Computed values

compound  symmetry  case  theory  remark  result
Ag2CuSbSe4  I-4, no. 82  at the lattice parameters of Ag2CuPSe4  r²SCAN  -  mean NN distance 2.400 Å; ⟨dNN⟩ (Sb site, 4-fold coordination) 2.502 Å
C10H14O4Pt  P-1, no. 2  (001) plane strained biaxially by +1%, remaining dimensions unchanged  r2SCAN+rVV10  -  mean NN distance 1.173 Å; minimum distance from Pt to its nearest neighbors 1.986 Å; maximum first-shell Pt–neighbour separation r_max 1.987 Å
Cu2SiS3  Cmc21, no. 36  (010) plane strained biaxially by +2.25%, remaining dimensions unchanged  r²SCAN  -  mean NN distance 2.195 Å; minimum distance from Cu to its nearest neighbors 2.305 Å; maximum first-shell Cu–neighbour separation r_max 2.356 Å
Au4InSn2  Pbam  (010) surface, 15.6 Å film  r²SCAN  -  mean NN distance 2.722 Å; z_max − z_min of the slab's atomic positions 14.11 Å; minimum nearest-neighbour distance 2.636 Å
VSiO3  -  (001) film, about 10 Å thick, orientation given in the ordered crystal's axes, with sulfur in place of the outermost oxygen  GGA-PBEsol  -  mean NN distance 1.803 Å; thickness d from the bottommost to the topmost atom 9.865 Å; distance from a substituted site to the nearest host atom in the film 2.093 Å
Cd2HgSe2Te  Cm, no. 8  (010) face, film 4.4 angstroms in thickness  HSE  -  mean NN distance 2.616 Å; z_max − z_min of the slab's atomic positions 3.048 Å; minimum nearest-neighbour distance 2.577 Å
InZrN2  P4/mmm  on the lattice of YZrN2  r²SCAN  -  mean NN distance 2.361 Å; ⟨dNN⟩ (In site, 6-fold coordination) 2.363 Å
TiMoCN  R3m, no. 160  at the lattice parameters of ZrMoCN  r²SCAN  -  mean NN distance 2.205 Å; ⟨dNN⟩ (Ti site, 6-fold coordination) 2.228 Å
Ba2MgSeO6  Fm-3m, no. 225  (001) plane strained biaxially by +2.4%, remaining dimensions unchanged  r²SCAN  -  mean NN distance 2.079 Å; minimum distance from Mg to its nearest neighbors 2.134 Å; maximum first-shell Mg–neighbour separation r_max 2.228 Å
Ni3Ge  Pmmn, no. 59  (001) face, film 8.6 angstroms in thickness  r²SCAN  -  mean NN distance 2.441 Å; z_max − z_min of the slab's atomic positions 6.885 Å; minimum nearest-neighbour distance 2.427 Å
B2NSb  -  sheet, biaxial in-plane strain ε = +0.75%  r²SCAN  -  mean NN distance 1.656 Å; thickness d from the bottommost to the topmost atom 2.750 Å; minimum distance from N to its nearest neighbors 1.466 Å; maximum first-shell N–neighbour separation r_max 1.470 Å
RbBe2F5  C2, no. 5  +2.25% [001]/[010] shear strain  r²SCAN  -  mean NN distance 1.680 Å; minimum distance from Be to its nearest neighbors 1.488 Å; maximum first-shell Be–neighbour separation r_max 1.578 Å
rock-salt BaO  -  (001) plane strained biaxially by +2.4%, remaining dimensions unchanged  r²SCAN  -  mean NN distance 2.772 Å; minimum distance from O to its nearest neighbors 2.772 Å; maximum first-shell O–neighbour separation r_max 2.839 Å
Ca5Ag  P4/mmm, no. 123  (110) face, film 10.7 angstroms in thickness  r²SCAN  -  mean NN distance 3.441 Å; z_max − z_min of the slab's atomic positions 8.248 Å; minimum nearest-neighbour distance 3.033 Å
Ba2BiNbO6  C2/m, no. 12  +1.6% [001] uniaxial strain, lateral dimensions fixed  r²SCAN  -  mean NN distance 2.185 Å; minimum distance from Ba to its nearest neighbors 2.735 Å; maximum first-shell Ba–neighbour separation r_max 2.864 Å
W2CoPt  I4/mmm  (100) surface, 7.5 Å film  r²SCAN  -  mean NN distance 2.552 Å; z_max − z_min of the slab's atomic positions 5.655 Å; minimum nearest-neighbour distance 2.516 Å
bismuthinite (Bi2S3)  Pnma  -2.4% uniaxial strain along [001], other dimensions held  r2SCAN+D3(BJ)  -  mean NN distance 2.665 Å; minimum distance from Bi to its nearest neighbors 2.621 Å; maximum first-shell Bi–neighbour separation r_max 3.360 Å
GaPbIO6  P312  +1% biaxial strain in the (0001) plane, other dimensions held  r²SCAN  -  mean NN distance 1.984 Å; minimum distance from Ga to its nearest neighbors 1.999 Å; maximum first-shell Ga–neighbour separation r_max 1.999 Å
Sr2SnO2SeS  Cm, no. 8  (100) plane strained biaxially by +1%, remaining dimensions unchanged  r²SCAN  -  mean NN distance 2.329 Å; minimum distance from Sn to its nearest neighbors 1.986 Å; maximum first-shell Sn–neighbour separation r_max 1.988 Å
V2MoFe  Fm-3m, no. 225  at the lattice parameters of V2CrFe  r²SCAN  -  mean NN distance 2.481 Å; ⟨dNN⟩ (Mo site, 8-fold coordination) 2.481 Å
Ba2SrGe6  Immm, no. 71  (100) face, film 9.3 angstroms in thickness  r²SCAN  -  mean NN distance 2.693 Å; z_max − z_min of the slab's atomic positions 7.310 Å; minimum nearest-neighbour distance 2.389 Å
SrLa2AlC  P4/mmm  on the lattice of SrLa2AlO  r²SCAN  -  mean NN distance 2.744 Å; ⟨dNN⟩ (C site, 6-fold coordination) 2.535 Å
CuAlBr4  I-4, no. 82  at the lattice parameters of CuGaBr4  HSE  doubtful: two programs disagree under PBEsol  mean NN distance 2.348 Å; ⟨dNN⟩ (Al site, 4-fold coordination) 2.319 Å
ordered Mg1.75Zn0.25Sn  P-43m, no. 215  at the lattice parameters of Mg7ZnGe4  r²SCAN  -  mean NN distance 2.722 Å; ⟨dNN⟩ (Sn site, 8-fold coordination) 2.734 Å
Co2Zn2Ge  P-3m1, no. 164  -2.4% [11-20] uniaxial strain, lateral dimensions fixed  r²SCAN  -  mean NN distance 2.375 Å; minimum distance from Co to its nearest neighbors 2.314 Å; maximum first-shell Co–neighbour separation r_max 2.591 Å
Sn2SiSe6  R-3, no. 148  at the lattice parameters of Sn2GeSe6  r2SCAN+D3(BJ)  -  mean NN distance 2.551 Å; ⟨dNN⟩ (Si site, 6-fold coordination) 2.506 Å
L12 TiPd3  -  (311) face, film 5.8 angstroms in thickness  r²SCAN  -  mean NN distance 2.570 Å; z_max − z_min of the slab's atomic positions 4.607 Å; minimum nearest-neighbour distance 2.422 Å
CaCrO2  P4/mmm, no. 123  at the lattice parameters of CaCuO2  r²SCAN  -  mean NN distance 2.064 Å; ⟨dNN⟩ (Cr site, 4-fold coordination) 1.922 Å
LaCuSTe  R-3m, no. 166  at the lattice parameters of YCuSTe  GGA-PBEsol  -  mean NN distance 2.627 Å; ⟨dNN⟩ (La site, 4-fold coordination) 2.735 Å
BaPd8P2  C2/m, no. 12  (001) face, film 15.0 angstroms in thickness  r²SCAN  -  mean NN distance 2.401 Å; z_max − z_min of the slab's atomic positions 13.18 Å; minimum nearest-neighbour distance 2.226 Å
Ti4MnSe8  F-43m  (001) surface, 5.2 Å film  GGA-PBEsol  -  mean NN distance 2.433 Å; z_max − z_min of the slab's atomic positions 3.002 Å; minimum nearest-neighbour distance 2.408 Å
palmierite-type Ba3Nb2O8  -  (0001) plane strained biaxially by +1%, remaining dimensions unchanged  r²SCAN  -  mean NN distance 2.034 Å; minimum distance from Ba to its nearest neighbors 2.577 Å; maximum first-shell Ba–neighbour separation r_max 2.796 Å